DFT results

cubic Pt7Cu [Fm-3m, cubic], lead incorporated on the copper sublattice (Pb_Cu), 1 out of 4 | MACE-MPA-0 (machine-learned potential) | energy of substitution: 0.44 eV
monoclinic HfMoPt4Si6 [Pm, monoclinic], aluminum incorporated on the silicon sublattice (Al_Si) (next to 2 Hf, 2 Mo and 2 Pt), 1 out of 12 | rev-vdW-DF2 (remark: doubtful: it includes the strain energy of another functional's geometry) | energy of substitution: 0.48 eV